Computed values

crystal	symmetry	theory	result
CaPd2Ag10	Fmmm	r2SCAN	average Bader volume of Ca 14.9 Å^3; average Bader volume of Pd 18.1 Å^3; average Bader volume of Ag 19.0 Å^3
tetragonal Sn2Ti6O	I4/mmm	r2SCAN	relative change in magnetic moment per unit volumetric strain, (dM/M)/(dV/V) 2.72; K 127 GPa